Crystal; Symmetry; Method; Result
GeCSi14; Pm; PBE; "volume of the unit cell (Z = 1) 307.1 Å³; volume per atom 19.19 Å³"
Dy2Ba3P4S16; Pbcn; r²SCANh; "cell volume V 2529 Å³; number of atoms in the cell 100"
fluoborite (Mg3BO3F3); -; r²SCAN; "conventional cell volume 207.4 Å³; number of atoms in the cell 20"
TiO2; P6222; r²SCAN; "cell volume V 178.5 Å³; number of formula units Z 3"
Fe2CaOS2; Pmmn; SevenNet-0 (machine-learned potential); "cell volume V 230.8 Å³; number of atoms in the cell 12; volume per atom 19.23 Å³"
Y8V7O32P; I-4; B3LYP; unit cell volume (96 atoms) 1148 Å³
CaAl2Si2; P-3m1; PBE; volume of the unit cell (5 atoms) 106.4 Å³
AgI3; P-6m2; r²SCAN; volume of the conventional unit cell (4 atoms) 157.2 Å³
tetragonal yttrium dicarbide; -; r²SCAN-L; "volume of the unit cell (Z = 2) 82.82 Å³; volume per atom 13.80 Å³"
LaZnGe; P-6m2; PET-OMAD-S (machine-learned potential); "volume of the unit cell 67.14 Å³; number of atoms in the cell 3; volume per atom 22.38 Å³"
KV2O13I3; Ima2; MS2; volume of the conventional unit cell (Z = 4) 1133 Å³
CoFe4Zr5; P4/mmm; EAM (force field); "volume of the conventional unit cell 157.2 Å³; number of formula units Z 1"
molybdenum mononitride (MoN); P63/mmc; PBE; unit cell volume (8 atoms) 80.84 Å³
PdCo3La8; R-3m; PBEsol; "volume of the unit cell (hexagonal axes) 1021 Å³; number of atoms in the cell 36"
CdLiF3; Pm-3m; r²SCAN; "conventional cell volume (5 atoms) 82.06 Å³; volume per atom 16.41 Å³"
AlIn3P2; Ibam; PBEsol; "volume of the unit cell 550.3 Å³; number of atoms in the cell 24"
V6Sr10O25; P-6; r²SCAN; unit cell volume (Z = 1) 653.5 Å³
LaCuSn; P63/mmc; r²SCAN+rVV10; conventional cell volume (Z = 2) 148.7 Å³
K2Np2O7; Imma; r²SCAN; "unit cell volume 727.8 Å³; number of atoms in the cell 44; volume per atom 16.54 Å³"
hafnium titanate (HfTiO4); I41md; PBEsol; unit-cell volume (24 atoms) 273.6 Å³
C15 Cr2Ta; -; LDA; "unit-cell volume 314.4 Å³; number of atoms in the cell 24"
Al2In4AgLi5Te12; C2; r²SCAN; "cell volume (Z = 2) 1556 Å³; volume per atom 32.41 Å³"
La2Ce2O7; Fd-3m; r²SCAN+rVV10; unit cell volume (88 atoms) 1388 Å³
AlIn2N3; P3m1; MACE-MPA-0 (machine-learned potential); unit cell volume (6 atoms) 84.96 Å³
PbFCl-type BaFBr; -; PBE; "conventional cell volume 158.1 Å³; number of atoms in the cell 6; volume per atom 26.36 Å³"
alpha-quartz germanium(IV) oxide; -; LDA; cell volume V (Z = 3) 116.2 Å³
TiAl3-type Pd3Ta; -; vdW-DF2; cell volume (Z = 2) 134.9 Å³
Ni2MoSi3; R3m; MS-B86bl; "unit cell volume (hexagonal axes, Z = 3) 245.6 Å³; volume per atom 13.65 Å³"
Ba3ZnSn3; C2/m; r²SCAN; unit cell volume (28 atoms) 986.7 Å³
Bi3O3(OH)S; Cmc21; r²SCAN+rVV10; "cell volume 546.8 Å³; number of formula units Z 4"
As; Pm-3m; r²SCAN; "conventional cell volume 19.81 Å³; number of atoms in the cell 1"
Hf2Ta3WC6; P-3m1; r²SCAN; unit cell volume (Z = 1) 136.5 Å³